crystal & symmetry & functional & volume at 300 K [Å³/atom] & density at 300 K [g/cm³] & static bulk modulus [GPa] & bulk modulus at 0 K [GPa] & bulk modulus at 300 K [GPa] & heat capacity at constant pressure at 300 K [J/(mol K)] \\
\hline
YPd2Si2 & I4/mmm, no. 139 & r2SCAN & 17.16 & 6.93 & 139 & 136 & 133 & 118.0 \\